Simulation summary

formula; space group; method; remark; result
BaAl₂Si₂; #139; SOGGA; -; "unit cell volume 207.0 Å³; number of atoms in the cell 10"
Mo₇Ir; #139; HSE06; -; "unit cell volume 243.9 Å³; number of atoms in the cell 16"
ScRhIn; #63; r2SCAN; -; "unit cell volume 225.8 Å³; number of formula units Z 4"
MoS₂Br₁₂; #12; r2SCAN+U+rVV10; -; "unit cell volume (Z = 2) 1082 Å³; volume per atom 36.05 Å³"
Cd3SbTeSe3I; P63mc; r2SCAN+D4; -; "unit cell volume 571.9 Å³; number of formula units Z 2"
Pb₂(BO₃)Br; #150; r2SCAN; -; unit cell volume (Z = 1) 146.4 Å³
Ca₂HfNbAs₄; #10; r2SCAN; -; "unit cell volume (8 atoms) 175.7 Å³; volume per atom 21.96 Å³"
Cd₆Co; #148; SevenNet-l3i5 (machine-learned potential); -; unit cell volume (hexagonal axes, Z = 3) 421.1 Å³
rhombohedral S; R-3; AM05; it relaxed far from the starting structure; "unit cell volume (hexagonal axes) 1957 Å³; number of atoms in the cell 18; volume per atom 108.7 Å³"
Co₄P₆N₁₂S; #217; PET-OMat-S (machine-learned potential); not the ground state; unit cell volume (Z = 2) 553.7 Å³
cubic BaTiO₃; #221; r2SCAN0; -; "unit cell volume 62.40 Å³; number of formula units Z 1; volume per atom 12.48 Å³"
Pd5Ag4Zn; P4/mmm; PET-OMAD-S (machine-learned potential); -; "unit cell volume 151.7 Å³; number of formula units Z 1"
Ti₃Zn₂Al; #65; HSE06; -; "unit cell volume 187.5 Å³; number of atoms in the cell 12; volume per atom 15.62 Å³"
Sr₂Ca₂Cu₃GaO₉; #46; r2SCAN; -; unit cell volume (Z = 4) 848.0 Å³
CsHoZnTe₃; #63; AM05; -; "unit cell volume 861.6 Å³; number of formula units Z 4"
Sr₂HfZrP₄; #10; HSE06; -; "unit cell volume (8 atoms) 182.2 Å³; volume per atom 22.77 Å³"